| Formula | Symmetry | Case | Method | Remark | Result |
|---|---|---|---|---|---|
| orthorhombic SmAsTe | Pnma | - | r²SCAN+rVV10 | - | Bader partial charge averaged over Sm sites 1.67 e; Bader partial charge averaged over As sites -0.61 e; Bader partial charge averaged over Te sites -1.05 e |
| trigonal AlSiTe3 | P-31m | - | r²SCAN+rVV10 | - | mean force-constant self-term for Al 79 N/m; mean force-constant self-term for Si 217 N/m; mean force-constant self-term for Te 106 N/m |
| non-crystalline B0.5Si0.5O1.75 | - | - | r²SCAN+rVV10 | a learned potential made the glass; the cells have voids | site-averaged B Born charge 2.22 e; site-averaged O Born charge -1.55 e; site-averaged Si Born charge 3.21 e |
| orthorhombic TiGa2O5 | Cmcm | - | r²SCAN+rVV10 | - | theoretical band-gap energy 3.41 eV |
| cubic Si3As4 | P-43m | - | rev-vdW-DF2 | - | E_form 0.01 eV/atom |
| Ba8PtSi2O14 | C2/m | electrons | r²SCAN + SOC | - | Seebeck coefficient S at T = 900 K and doping concentration 1e+18 cm⁻³ -732 μV K⁻¹; Seebeck coefficient S at T = 900 K and doping concentration 1e+19 cm⁻³ -533 μV K⁻¹; Seebeck coefficient S at T = 900 K and doping concentration 1e+20 cm⁻³ -334 μV K⁻¹; Seebeck coefficient S at T = 900 K and doping concentration 1e+21 cm⁻³ -119 μV K⁻¹ |
| cubic BiTi3 | Pm-3n | - | DFT (r2SCAN) | - | titanium site moment 0.62 μ_B; bismuth site moment -0.04 μ_B |
| monoclinic W4Nb2Ta3 | C2/m | - | DFT (r2SCAN) | - | Ta 5d partial density of states at the Fermi level per eV per Ta atom 0.61; Nb 4d partial density of states at the Fermi level per eV per Nb atom 0.83; W 5d partial density of states at the Fermi level per eV per W atom 0.55 |
| monoclinic UCr2K2S6 | C2/m | - | r²SCAN shifted to the HSE06 gap | - | theoretical absorption threshold measured from the band-gap energy 0.12 eV; photon energy hν at the 10 per micron onset of direct absorption 2.83 eV; absorption coefficient at 589 nm from direct transitions 1.3 per μm; ideal solar cell efficiency for a 0.5 μm thick absorber with direct absorption only 19.7 % |
| Cs3K3Pd2PtC6 | C2 | - | hybrid DFT (HSE06) | - | theoretical direct gap Eg^dir 2.08 eV; theoretical Eg^SOC 1.93 eV |
| tetragonal Al4Zn3CuY2 | P-4m2 | - | DFT (r2SCAN) | - | unscreened plasma energy of the conduction electrons 5.15 eV; lowest unscreened intraband plasma energy over electric-field directions 5.00 eV; first (lowest) plasmon energy 13.90 eV; fraction of incident sunlight absorbed by an opaque specimen 41 %; light transmittance τv of a 10 nm layer 21 %; hyperbolic bandwidth 0.00 eV |
| hexagonal SnRhYb | P-62m | - | DFT (r2SCAN) | metallic, and in good metals electrons carry most of the heat | ratio of bulk to shear moduli (K/G) 3.16; longitudinal speed of sound 3.71 km s⁻¹; speed of sound (transverse waves) 1.75 km s⁻¹; mean sound speed 1.97 km s⁻¹; Debye temperature 213 K; minimum lattice thermal conductivity 0.53 W/(m K) |